{"compound": "Sn3As4", "space_group": "P-43m", "method": "DFT (LDA)", "unit cell volume (7 atoms) [Å³]": 183.3, "volume per atom [Å³]": 26.19}
{"compound": "W", "space_group": "Im-3m", "method": "DFT (r2SCAN)", "unit cell volume [Å³]": 31.95, "number of atoms in the cell": 2}
{"compound": "Ag₂LaPt", "space_group": "Cmcm", "method": "DFT (r2SCAN)", "unit cell volume [Å³]": 347.8, "number of atoms in the cell": 16}
{"compound": "In6Si2O7", "space_group": "P-3", "method": "DFT (r2SCAN)", "unit cell volume (Z = 2) [Å³]": 581.4}
{"compound": "As₈HgMg₂Si₄Zn", "space_group": "Pm", "method": "N12", "unit cell volume (16 atoms) [Å³]": 365.1}
{"compound": "AlO₆Sb₂Ti", "space_group": "Pmm2", "method": "rev-vdW-DF2", "unit cell volume [Å³]": 123.7, "number of formula units Z": 1}
{"compound": "AlAsGaSb", "space_group": "Pmm2", "method": "DFT (PBE)", "unit cell volume [Å³]": 107.3, "number of formula units Z": 1}
{"compound": "HfSnV", "space_group": "I4/mmm", "method": "HSE03", "unit cell volume (Z = 4) [Å³]": 228.7}
{"compound": "CuInSe₃Sr", "space_group": "P2₁/m", "method": "hybrid DFT (HSE06)", "unit cell volume [Å³]": 295.7, "number of formula units Z": 2, "volume per atom [Å³]": 24.64}
{"compound": "CdS", "space_group": "P6₃mc", "method": "DFT (r2SCAN)", "unit cell volume (8 atoms) [Å³]": 202.7, "volume per atom [Å³]": 25.34}
{"compound": "AsOYZn", "space_group": "R3̄m", "method": "DFT (PBEsol)", "unit cell volume (hexagonal axes) [Å³]": 407.9, "number of formula units Z": 6}
{"compound": "CaLa₂MnO₆", "space_group": "R3̄", "method": "hybrid DFT (HSE06)", "unit cell volume (hexagonal axes, Z = 3) [Å³]": 389.2}
{"compound": "CdCs₄Sb₂", "space_group": "R3̄m", "method": "DFT (PBE)", "unit cell volume (hexagonal axes) [Å³]": 1205, "number of formula units Z": 3}
{"compound": "Co₂P₂Zr", "space_group": "P3̄m1", "method": "DFT (PBEsol)", "unit cell volume [Å³]": 68.35, "number of formula units Z": 1, "volume per atom [Å³]": 13.67}
{"compound": "NaS₂Zr", "space_group": "R3̄m", "method": "r2SCAN+rVV10", "unit cell volume (hexagonal axes, 12 atoms) [Å³]": 234.4, "volume per atom [Å³]": 19.53}
{"compound": "AuBaSn", "space_group": "P6₃/mmc", "method": "r2SCAN+rVV10", "unit cell volume [Å³]": 189.6, "number of formula units Z": 2}